According to DFT (r2SCAN), cubic Sr2Ca6IrPd (Fm-3m) (remark: metallic, and in good metals electrons carry most of the heat) has a bulk over shear modulus of 1.79, a longitudinal sound speed of 3.89 km/s, a transverse sound speed of 2.20 km/s, a mean sound speed of 2.45 km/s, a Debye temperature of 219 K and a minimum lattice thermal conductivity of 0.42 W/(m K). According to DFT (r2SCAN), tetragonal DyRh4B4 (P42/nmc) (remark: metallic, and in good metals electrons carry most of the heat) has a bulk over shear modulus of 2.39, a longitudinal sound speed of 6.23 km/s, a transverse sound speed of 3.23 km/s, a mean sound speed of 3.62 km/s, a Debye temperature of 476 K and a minimum lattice thermal conductivity of 1.4 W/(m K). At the DFT (r2SCAN) level, monoclinic Ca2(O2)F2 (C2/m) shows a bulk over shear modulus of 2.04, a longitudinal sound speed of 6.88 km/s, a transverse sound speed of 3.75 km/s, a mean sound speed of 4.18 km/s, a Debye temperature of 531 K and a minimum lattice thermal conductivity of 1.5 W/(m K). According to r2SCAN+U, monoclinic LiV2(PO4)3 has a bulk over shear modulus of 1.30, a longitudinal sound speed of 7.00 km/s, a transverse sound speed of 4.31 km/s, a mean sound speed of 4.76 km/s, a Debye temperature of 626 K and a minimum lattice thermal conductivity of 1.7 W/(m K). At the DFT (r2SCAN) level, Sr2Au6Ge3 (P-62m) (remark: metallic, and in good metals electrons carry most of the heat) shows a bulk over shear modulus of 4.56, a longitudinal sound speed of 2.96 km/s, a transverse sound speed of 1.22 km/s, a mean sound speed of 1.38 km/s, a Debye temperature of 147 K and a minimum lattice thermal conductivity of 0.38 W/(m K). At the DFT (r2SCAN) level, hexagonal LiTlCrO4 (P63) shows a bulk over shear modulus of 2.49, a longitudinal sound speed of 3.18 km/s, a transverse sound speed of 1.63 km/s, a mean sound speed of 1.82 km/s, a Debye temperature of 215 K and a minimum lattice thermal conductivity of 0.56 W/(m K). At the DFT (r2SCAN) level, tetragonal Mn2WSi (P4/mmm) (remark: metallic, and in good metals electrons carry most of the heat) shows a bulk over shear modulus of 1.79, a longitudinal sound speed of 6.74 km/s, a transverse sound speed of 3.81 km/s, a mean sound speed of 4.24 km/s, a Debye temperature of 552 K and a minimum lattice thermal conductivity of 1.5 W/(m K). At the DFT (r2SCAN) level, hexagonal TaRuGa (P-62m) (remark: metallic, and in good metals electrons carry most of the heat) shows a bulk over shear modulus of 2.60, a longitudinal sound speed of 5.17 km/s, a transverse sound speed of 2.60 km/s, a mean sound speed of 2.92 km/s, a Debye temperature of 349 K and a minimum lattice thermal conductivity of 0.93 W/(m K). At the r2SCAN+rVV10 level, orthorhombic Y3InTe2 (Immm) (remark: metallic, and in good metals electrons carry most of the heat) shows a bulk over shear modulus of 1.79, a longitudinal sound speed of 4.20 km/s, a transverse sound speed of 2.37 km/s, a mean sound speed of 2.64 km/s, a Debye temperature of 255 K and a minimum lattice thermal conductivity of 0.52 W/(m K). According to DFT (r2SCAN), monoclinic CoAu2Sn4 (C2/m) (remark: metallic, and in good metals electrons carry most of the heat) has a bulk over shear modulus of 2.45, a longitudinal sound speed of 3.51 km/s, a transverse sound speed of 1.80 km/s, a mean sound speed of 2.02 km/s, a Debye temperature of 216 K and a minimum lattice thermal conductivity of 0.51 W/(m K). According to DFT (r2SCAN), MgCdS2 (P3m1) has a bulk over shear modulus of 3.22, a longitudinal sound speed of 4.94 km/s, a transverse sound speed of 2.31 km/s, a mean sound speed of 2.61 km/s, a Debye temperature of 269 K and a minimum lattice thermal conductivity of 0.64 W/(m K). According to DFT (r2SCAN), orthorhombic Sc3MgO (Cmmm) (remark: metallic, and in good metals electrons carry most of the heat) has a bulk over shear modulus of 1.49, a longitudinal sound speed of 7.07 km/s, a transverse sound speed of 4.21 km/s, a mean sound speed of 4.66 km/s, a Debye temperature of 527 K and a minimum lattice thermal conductivity of 1.2 W/(m K). According to DFT (r2SCAN), Pd5PtCu4 (P4/mmm) (remark: metallic, and in good metals electrons carry most of the heat) has a bulk over shear modulus of 3.71, a longitudinal sound speed of 4.58 km/s, a transverse sound speed of 2.04 km/s, a mean sound speed of 2.30 km/s, a Debye temperature of 287 K and a minimum lattice thermal conductivity of 0.84 W/(m K). According to r2SCAN+U, monoclinic Zn2NiAsO6 (C2/c) has a bulk over shear modulus of 2.84, a longitudinal sound speed of 6.65 km/s, a transverse sound speed of 3.26 km/s, a mean sound speed of 3.66 km/s, a Debye temperature of 501 K and a minimum lattice thermal conductivity of 1.5 W/(m K). According to DFT (r2SCAN), hexagonal Y2MnIr3 (P63/mmc) (remark: metallic, and in good metals electrons carry most of the heat) has a bulk over shear modulus of 2.69, a longitudinal sound speed of 4.47 km/s, a transverse sound speed of 2.23 km/s, a mean sound speed of 2.50 km/s, a Debye temperature of 285 K and a minimum lattice thermal conductivity of 0.73 W/(m K). At the DFT (r2SCAN) level, tetragonal Y2Pd3AuSi4 (P-4m2) (remark: metallic, and in good metals electrons carry most of the heat) shows a bulk over shear modulus of 2.40, a longitudinal sound speed of 5.28 km/s, a transverse sound speed of 2.73 km/s, a mean sound speed of 3.06 km/s, a Debye temperature of 352 K and a minimum lattice thermal conductivity of 0.89 W/(m K). At the r2SCAN+rVV10 level, rhombohedral AlAsO3 (R-3) shows a bulk over shear modulus of 1.52, a longitudinal sound speed of 5.15 km/s, a transverse sound speed of 3.05 km/s, a mean sound speed of 3.38 km/s, a Debye temperature of 435 K and a minimum lattice thermal conductivity of 1.2 W/(m K). According to r2SCAN+U, tetragonal MgFeRhO4 (P4122) has a bulk over shear modulus of 2.72, a longitudinal sound speed of 7.25 km/s, a transverse sound speed of 3.60 km/s, a mean sound speed of 4.04 km/s, a Debye temperature of 547 K and a minimum lattice thermal conductivity of 1.7 W/(m K). At the DFT (r2SCAN) level, Ti5Co4In (P4/mmm) (remark: metallic, and in good metals electrons carry most of the heat) shows a bulk over shear modulus of 1.94, a longitudinal sound speed of 5.87 km/s, a transverse sound speed of 3.24 km/s, a mean sound speed of 3.61 km/s, a Debye temperature of 441 K and a minimum lattice thermal conductivity of 1.2 W/(m K). At the DFT (r2SCAN) level, monoclinic Sr8In2Ga (C2/m) (remark: metallic, and in good metals electrons carry most of the heat) shows a bulk over shear modulus of 1.43, a longitudinal sound speed of 3.20 km/s, a transverse sound speed of 1.93 km/s, a mean sound speed of 2.13 km/s, a Debye temperature of 185 K and a minimum lattice thermal conductivity of 0.33 W/(m K). According to DFT (r2SCAN), La3Zn2Al (P4/mmm) (remark: metallic, and in good metals electrons carry most of the heat) has a bulk over shear modulus of 1.88, a longitudinal sound speed of 3.73 km/s, a transverse sound speed of 2.08 km/s, a mean sound speed of 2.32 km/s, a Debye temperature of 230 K and a minimum lattice thermal conductivity of 0.49 W/(m K). According to DFT (r2SCAN), tetragonal Mo2Ru5SiB2 (P4/mbm) (remark: metallic, and in good metals electrons carry most of the heat) has a bulk over shear modulus of 1.73, a longitudinal sound speed of 7.40 km/s, a transverse sound speed of 4.23 km/s, a mean sound speed of 4.70 km/s, a Debye temperature of 609 K and a minimum lattice thermal conductivity of 1.7 W/(m K). According to DFT (r2SCAN), tetragonal Cu2MnSb (P4/mmm) (remark: metallic, and in good metals electrons carry most of the heat) has a bulk over shear modulus of 2.51, a longitudinal sound speed of 4.24 km/s, a transverse sound speed of 2.16 km/s, a mean sound speed of 2.43 km/s, a Debye temperature of 292 K and a minimum lattice thermal conductivity of 0.78 W/(m K). At the DFT (r2SCAN) level, triclinic CaS2O7 (P-1) shows a bulk over shear modulus of 2.10, a longitudinal sound speed of 4.10 km/s, a transverse sound speed of 2.21 km/s, a mean sound speed of 2.47 km/s, a Debye temperature of 287 K and a minimum lattice thermal conductivity of 0.72 W/(m K). According to DFT (r2SCAN), tetragonal Sc5NiAg4 (P4/mmm) (remark: metallic, and in good metals electrons carry most of the heat) has a bulk over shear modulus of 2.72, a longitudinal sound speed of 4.72 km/s, a transverse sound speed of 2.34 km/s, a mean sound speed of 2.63 km/s, a Debye temperature of 293 K and a minimum lattice thermal conductivity of 0.73 W/(m K). At the DFT (r2SCAN) level, tetragonal BaZn12 (I4/mmm) (remark: metallic, and in good metals electrons carry most of the heat) shows a bulk over shear modulus of 1.78, a longitudinal sound speed of 4.07 km/s, a transverse sound speed of 2.31 km/s, a mean sound speed of 2.57 km/s, a Debye temperature of 299 K and a minimum lattice thermal conductivity of 0.74 W/(m K). According to DFT (r2SCAN), monoclinic ZrAu2Zn6 (C2/m) (remark: metallic, and in good metals electrons carry most of the heat) has a bulk over shear modulus of 3.02, a longitudinal sound speed of 3.77 km/s, a transverse sound speed of 1.81 km/s, a mean sound speed of 2.03 km/s, a Debye temperature of 241 K and a minimum lattice thermal conductivity of 0.65 W/(m K). At the DFT (r2SCAN) level, orthorhombic Fe13Ga3 (Amm2) (remark: metallic, and in good metals electrons carry most of the heat) shows a bulk over shear modulus of 2.42, a longitudinal sound speed of 5.47 km/s, a transverse sound speed of 2.82 km/s, a mean sound speed of 3.16 km/s, a Debye temperature of 410 K and a minimum lattice thermal conductivity of 1.2 W/(m K). According to DFT (r2SCAN), Y2FeGa6 (Fm-3m) (remark: metallic, and in good metals electrons carry most of the heat) has a bulk over shear modulus of 2.64, a longitudinal sound speed of 4.43 km/s, a transverse sound speed of 2.22 km/s, a mean sound speed of 2.49 km/s, a Debye temperature of 283 K and a minimum lattice thermal conductivity of 0.72 W/(m K). At the DFT (r2SCAN) level, monoclinic Rh2SnTe (P21/c) (remark: metallic, and in good metals electrons carry most of the heat) shows a bulk over shear modulus of 2.60, a longitudinal sound speed of 4.47 km/s, a transverse sound speed of 2.26 km/s, a mean sound speed of 2.53 km/s, a Debye temperature of 283 K and a minimum lattice thermal conductivity of 0.71 W/(m K). According to DFT (r2SCAN), hexagonal Mn3Cu4Ge2 (P-62m) (remark: metallic, and in good metals electrons carry most of the heat) has a bulk over shear modulus of 2.07, a longitudinal sound speed of 4.95 km/s, a transverse sound speed of 2.68 km/s, a mean sound speed of 2.99 km/s, a Debye temperature of 376 K and a minimum lattice thermal conductivity of 1.0 W/(m K). According to DFT (r2SCAN), orthorhombic MgZr2N3 (Pnma) (remark: metallic, and in good metals electrons carry most of the heat) has a bulk over shear modulus of 1.37, a longitudinal sound speed of 8.73 km/s, a transverse sound speed of 5.31 km/s, a mean sound speed of 5.86 km/s, a Debye temperature of 772 K and a minimum lattice thermal conductivity of 2.1 W/(m K).